First-principles data

Hf3Fe (Cmcm)
functional: MS0
volume of the unit cell (Z = 4): 298.1 Å³